We ran r2SCAN on ScZr2Sn2 (space group P4/mbm, No. 127) and found that its L* (CIELAB colour) is 74, its CIELAB a* (+ red, − green) is -1, its b* (CIELAB color) is 3 and its CIELAB chroma C* is 3.